## rock salt SrTe (Fm3̄m)
LDA results
unit cell volume (Z = 4): 277.9 Å³
volume per atom: 34.73 Å³

## orthorhombic ordered Sr₀.₇₅Ca₀.₂₅S (Cmmm)
r2SCAN results
unit cell volume: 423.5 Å³
number of atoms in the cell: 16
volume per atom: 26.47 Å³

## EuIr2GeAs (P4/nmm)
r2SCAN results
unit cell volume (10 atoms): 184.8 Å³

## tetragonal TiCu₂Co₂ (I4/mmm)
r2SCAN results
unit cell volume: 122.5 Å³
number of atoms in the cell: 10

## tetragonal NiO (P4/nmm)
r2SCAN+rVV10 results
unit cell volume (Z = 2): 40.93 Å³
volume per atom: 10.23 Å³

## monoclinic Hf₅InN₄ (Pm)
rVV10 results
unit cell volume (10 atoms): 146.3 Å³
volume per atom: 14.63 Å³

## tetragonal VCoGe (I4mm)
LDA results
unit cell volume: 70.70 Å³
number of formula units Z: 2

## cubic Hg₃Bi₂ (Pn3̄m)
PBE results
unit cell volume: 360.2 Å³
number of formula units Z: 2
volume per atom: 36.02 Å³